Computed values

When CrFe2Si3 (Cmmm) is calculated with PBEsol+DMFT, the linear specific heat coefficient γ is 48.456 mJ/(mol K²).
When TaWNb2Si4P4 (I4mm) is calculated with PBEsol+DMFT, the linear specific heat coefficient γ is 6.41 mJ/(mol K²).
We ran r2SCAN+rVV10 on a-AlOxNy (N/(N+O) = 0.5) (remark: a learned potential made the glass) and found that its phonon entropy at 300 K is 1.46 k_B per atom and its energy of zero-point motion is 93.4 meV per atom.
When Y₄Sb₃Se (Cmmm, orthorhombic) is calculated with r2SCAN+rVV10, the E above hull is 5 meV per atom, the cohesive energy per atom is 5.14 eV per atom, the electronic density of states at the Fermi level N(EF) is 0.23 per eV per atom, the band-structure Sommerfeld coefficient γ_band is 4.40 mJ/(mol K²), the calculated density is 5.90 g/cm^3 and the spin-orbit-corrected formation energy per atom is -1.578 eV per atom.
When TaW (Fd-3m) is calculated with DFT (PBEsol), the lowest zone-center optical phonon frequency (negative if imaginary) is 165.5 cm⁻¹, the mean linear expansion coefficient α at 300 K is 5.310 ×10⁻⁶ K⁻¹, the mode-averaged Grüneisen parameter at T = 300 K is 1.728, the Cp(300 K) is 49.06 J/(mol K) and the entropy S at T = 298.15 K is 69.80 J/(mol K).
When Cu₃Ag₂Al₂ (C2/m, monoclinic) is calculated with DFT (r2SCAN), the E above hull is 69 meV per atom, the cohesive energy per atom is 3.62 eV per atom, the electronic density of states at the Fermi level N(EF) is 0.25 per eV per atom, the band-structure Sommerfeld coefficient γ_band is 4.13 mJ/(mol K²) and the calculated density is 7.83 g/cm^3.
When Rb2CePa2Te6 (C2/m) is calculated with r2SCAN+rVV10, the E above hull is 36 meV per atom, the cohesive energy per atom is 4.45 eV per atom, the electronic density of states at the Fermi level N(EF) is 0.48 per eV per atom, the band-structure Sommerfeld coefficient γ_band is 12.4 mJ/(mol K²), the calculated density is 5.59 g/cm^3 and the spin-orbit-corrected formation energy per atom is -1.278 eV per atom.
We ran r2SCAN, harmonic, at constant volume on barium metatantalate (BaTa₂O₆) (P6₃/mcm, hexagonal) and found that its r2SCAN harmonic phonon heat capacity at 298 K is 171.0 J/(mol K).
When RuIr4Si5 (Cmmm) is calculated with PBEsol+DMFT, the linear specific heat coefficient γ is 7.73 mJ/(mol K²).
We ran DFT (r2SCAN) on CaAu₂Ge₂ (I4/mmm, tetragonal) and found that its E above hull is 39 meV per atom, its cohesive energy per atom is 3.79 eV per atom, its electronic density of states at the Fermi level N(EF) is 0.28 per eV per atom, its band-structure Sommerfeld coefficient γ_band is 3.25 mJ/(mol K²), its calculated density is 9.41 g/cm^3 and its spin-orbit-corrected formation energy per atom is -0.467 eV per atom. Experiment gives it a density of 9.58 g/cm³ (ThCr2Si2 type, X-ray density, X-ray diffraction).
We ran DFT (r2SCAN) on Mg₃VIr₄ (P4/mmm, tetragonal) and found that its E above hull is 74 meV per atom, its cohesive energy per atom is 5.22 eV per atom, its electronic density of states at the Fermi level N(EF) is 0.54 per eV per atom, its band-structure Sommerfeld coefficient γ_band is 10.24 mJ/(mol K²), its calculated density is 12.83 g/cm^3 and its spin-orbit-corrected formation energy per atom is -0.411 eV per atom.
When cubic LaCuO₃ (at 8 GPa) is calculated with PBEsol+DMFT, the linear specific heat coefficient γ is 3.235 mJ/(mol K²).
When AlCr₁₂Rh₇O₄₈ (R3, rhombohedral) is calculated with a learned potential, harmonic, on a structure that the potential relaxed and DFT didn't, the upper edge divided by lower edge of the lowest-frequency gap in the phonon spectrum computed with a machine-learning force field (1 without a gap) is 1.02, the zero-point energy from a machine-learned potential is 79.9 meV per atom and the harmonic lattice entropy at 298 K from ML force field phonons is 1224 J/(mol K).
When Rh₂Pd₃ (R3̄m, rhombohedral) (-0.8% uniaxial strain along [1-100]) is calculated with PBEsol+DMFT, the linear specific heat coefficient γ is 22.890 mJ/(mol K²).
When Ti4IrZn3 (P4/mmm) is calculated with DFT (r2SCAN), the E above hull is 60 meV per atom, the cohesive energy per atom is 4.19 eV per atom, the electronic density of states at the Fermi level N(EF) is 0.58 per eV per atom, the band-structure Sommerfeld coefficient γ_band is 10.88 mJ/(mol K²), the calculated density is 7.95 g/cm^3 and the spin-orbit-corrected formation energy per atom is -0.408 eV per atom.
When TaFe₂B₄ (Immm, orthorhombic) is calculated with PBEsol+DMFT, the linear specific heat coefficient γ is 29.547 mJ/(mol K²).
When an atomically thin sheet of Ni₃GaTe₂ (P6₃/mmc, hexagonal) (1 layer) is calculated with PBEsol+DMFT, the linear specific heat coefficient γ is 9.966 mJ/(mol K²).
We ran DFT (r2SCAN) on Pd₅Cu₇ (C2/m, monoclinic) and found that its E above hull is 20 meV per atom, its cohesive energy per atom is 4.08 eV per atom, its electronic density of states at the Fermi level N(EF) is 0.35 per eV per atom, its band-structure Sommerfeld coefficient γ_band is 9.7 mJ/(mol K²) and its calculated density is 10.4 g/cm^3.
We ran DFT (r2SCAN) on skutterudite iridium triphosphide (IrP3) (Im3̄, cubic) and found that its molar heat capacity at constant volume at 50 K is 8.4 J/(mol K), its molar heat capacity at constant volume at 100 K is 30.0 J/(mol K), its molar heat capacity at constant volume at 200 K is 65.2 J/(mol K), its molar heat capacity at constant volume at 298 K is 80.8 J/(mol K), its molar heat capacity at constant volume at 600 K is 94.4 J/(mol K) and its molar heat capacity at constant volume at 1000 K is 97.6 J/(mol K).
When Rh2Ir (P-3m1) is calculated with DFT (r2SCAN), the E above hull is 9 meV per atom, the cohesive energy per atom is 6.02 eV per atom, the electronic density of states at the Fermi level N(EF) is 1.05 per eV per atom, the band-structure Sommerfeld coefficient γ_band is 7.44 mJ/(mol K²), the calculated density is 15.87 g/cm^3 and the spin-orbit-corrected formation energy per atom is -0.024 eV per atom.
We ran DFT (r2SCAN) on Mg₃Co₂In₇ (C2/c, monoclinic) and found that its E above hull is 36 meV per atom, its cohesive energy per atom is 2.66 eV per atom, its electronic density of states at the Fermi level N(EF) is 0.35 per eV per atom, its band-structure Sommerfeld coefficient γ_band is 10.0 mJ/(mol K²) and its calculated density is 6.47 g/cm^3.
We ran PBEsol+DMFT on the (110) LaYRhCu surface (F4̄3m, cubic) (4.9 Å film) and found that its linear specific heat coefficient γ is 8.412 mJ/(mol K²).
We ran r2SCAN+rVV10 on a-Zn₀.₅₁Al₀.₃₅Ga₀.₀₇Mg₀.₀₇O₁.₂₁ (remark: a learned potential made the glass) and found that its phonon entropy at 300 K is 2.30 k_B per atom and its energy of zero-point motion is 72.7 meV per atom.
When Ag15AuIn4 (P4/mmm) is calculated with DFT (r2SCAN), the E above hull is 27 meV per atom, the cohesive energy per atom is 2.85 eV per atom, the electronic density of states at the Fermi level N(EF) is 0.29 per eV per atom, the band-structure Sommerfeld coefficient γ_band is 13.8 mJ/(mol K²), the calculated density is 10.4 g/cm^3 and the spin-orbit-corrected formation energy per atom is -0.046 eV per atom.
We ran DFT (r2SCAN) on ErFe2Si2 (I4/mmm) and found that its E above hull is 0.0 meV per atom, its electronic density of states at the Fermi level N(EF) is 0.28 per eV per atom, its band-structure Sommerfeld coefficient γ_band is 3.30 mJ/(mol K²), its calculated density is 7.28 g/cm^3 and its net magnetic moment excluding 4f moments is 4.98 μB per formula unit.
We ran DFT (r2SCAN) on Sr₇Nb₆O₂₁ (R3̄, rhombohedral) and found that its E above hull is 0.0 meV per atom, its cohesive energy per atom is 6.44 eV per atom, its electronic density of states at the Fermi level N(EF) is 0.12 per eV per atom, its band-structure Sommerfeld coefficient γ_band is 9.5 mJ/(mol K²) and its calculated density is 5.54 g/cm^3.
When Mg2Ni2Zn (Immm) is calculated with DFT (r2SCAN), the E above hull is 54 meV per atom, the cohesive energy per atom is 3.00 eV per atom, the electronic density of states at the Fermi level N(EF) is 0.43 per eV per atom, the band-structure Sommerfeld coefficient γ_band is 5.05 mJ/(mol K²) and the calculated density is 5.17 g/cm^3.
When Ti₃B₄N (R3̄m, rhombohedral) is calculated with r2SCAN, quasi-harmonic to first order, at constant pressure, with the electrons' part, if any, the Cp(300 K) from r2SCAN is 128.8 J/(mol K).
We ran DFT (r2SCAN) on UCo₂Ge₂ (C2/m, monoclinic) and found that its E above hull is 64 meV per atom, its cohesive energy per atom is 4.88 eV per atom, its electronic density of states at the Fermi level N(EF) is 0.71 per eV per atom, its band-structure Sommerfeld coefficient γ_band is 8.40 mJ/(mol K²), its calculated density is 10.6 g/cm^3 and its spin-orbit-corrected formation energy per atom is -0.352 eV per atom. Experiment gives UCo2Ge2 (HT modification, P4/nmm) a Sommerfeld coefficient of 62 mJ/(mol K²).
When cesium hexafluorogermanate (Cs₂GeF₆) (Fm3̄m, cubic) is calculated with DFT (r2SCAN), the molar heat capacity at constant volume at 50 K is 74.7 J/(mol K), the molar heat capacity at constant volume at 100 K is 114.3 J/(mol K), the molar heat capacity at constant volume at 200 K is 165.6 J/(mol K), the molar heat capacity at constant volume at 298 K is 190.8 J/(mol K), the molar heat capacity at constant volume at 600 K is 214.2 J/(mol K) and the molar heat capacity at constant volume at 1000 K is 220.5 J/(mol K).
We ran PBEsol+DMFT on MgTiGa₂ (P4/mmm, tetragonal) and found that its linear specific heat coefficient γ is 4.284 mJ/(mol K²).
When MgZn₃Te₄ (I4̄2m, tetragonal) is calculated with r2SCAN+rVV10, the molar heat capacity at constant volume at 50 K is 81.6 J/(mol K), the molar heat capacity at constant volume at 100 K is 143.2 J/(mol K), the molar heat capacity at constant volume at 200 K is 181.6 J/(mol K), the molar heat capacity at constant volume at 298 K is 191.2 J/(mol K), the molar heat capacity at constant volume at 600 K is 197.6 J/(mol K) and the molar heat capacity at constant volume at 1000 K is 198.4 J/(mol K).